formula	symmetry	case	method	remark	result
La3Ag2Al	P4/mmm, tetragonal	-	r2SCAN	-	plasma frequency ωp 3.34 eV; vF,rms 3.66 ×10⁵ m/s; λ × ρ0 19.3 ×10⁻¹⁶ Ω m²; smallest principal plasma frequency 2.80 eV; ħω_p (max) 3.58 eV; ρλ product along the best axis 17.8 ×10⁻¹⁶ Ω m²
tetragonal TeO2 (110)/rhombohedral NaYS2 (0001) stack	-	-	r2SCAN+rVV10	-	work of separation 1.14 J m⁻²; minimum atom–atom distance between film and substrate 2.23 Å; interface dipole Δ 1.38 eV
GaAl2P3	P6_3mc, hexagonal	neutral P vacancy (next to 3 Al and 1 Ga), 36 atoms per supercell, pure elements as reference	PBEsol	-	E_form 3.92 eV
YAg3P2S8	C2/c, monoclinic	(001) slab, outermost layer S, subsurface 2 S, P and S, from the bulk band edges	r2SCAN	-	surface ionization potential 6.69 eV
PdAuSb	I4mm, tetragonal	-	r2SCAN	-	mean atomic volume 18.8 Å3/atom
Mn3Ga2Al2	-	(100) surface slab, roughly 8 angstroms thick, using the ordered phase's crystallographic axes	r2SCAN	-	magnetic moment per atom 1.32 μB/atom
Li2GeF6	P321, trigonal	-	r2SCAN	signs depend on the cell's orientation	purely electronic Pockels coefficient r11 0.01 pm/V; purely electronic Pockels coefficient r41 0.00 pm/V
rhombohedral RbLuO2 (0001)/tetragonal BaCu2O2 (100) stack	-	-	r2SCAN+rVV10 with HSE06 band edges	-	valence band offset Ev(RbLuO2) − Ev(BaCu2O2) 1.54 eV; conduction band offset Ec(RbLuO2) − Ec(BaCu2O2) 4.13 eV
Ba2MnPtO6	P-3m1	-	HSE06	-	computed band-gap energy 3.54 eV
CsK3Zn2Se4	Cm, monoclinic	-	PBEsol	-	ΘD (elastic) 164.4 K
V5S8	P-1	-	r2SCAN	-	mean Bader charge on vanadium atoms 1.53 e; mean Bader charge on sulfur atoms -0.95 e
Be on InAlAs2(110)	-	-	r2SCAN	-	specific interfacial energy 1.68 J m⁻²